trigonal VSnMnCl6 [P-31c] by r2SCAN+U+rVV10 → maximum sphere-projected spin moment 4.49 μB
trigonal Ru2HgO6 [P-31m], temperature: 300 by Boltzmann equation in PET-MAD, on a structure that the potential relaxed and DFT didn't → average lattice thermal conductivity at 300 K from the Boltzmann transport equation with a machine-learned potential 3.78 W/mK, phonon thermal conductivity in the direction of highest conductivity at 300 K from Boltzmann transport calculations with an ML potential 4.62 W/mK, lattice thermal conductivity along the least conductive direction at 300 K (BTE, machine-learned potential) 2.11 W/mK, ratio of κ_L along the most conductive direction to that along the least conductive at 300 K (Boltzmann transport, ML interatomic potential) 2.19, mean phonon thermal conductivity κ_ph at 300 K for isotopically pure material (Boltzmann transport, machine-learned force field) 3.81 W/mK, mean relative phonon linewidth at 300 K (BTE, machine-learning potential) 2.49 %
Cs2(NO2)(NO3) [Ima2] by r2SCAN+SOC → r2SCAN E_g w/ SOC 2.84 eV
Ta8Hg2Zn2C7 [P-3m1] by DFT (r2SCAN) → energy above the convex hull of competing phases 43 meV atom⁻¹, D(E_F) 0.27 per eV per atom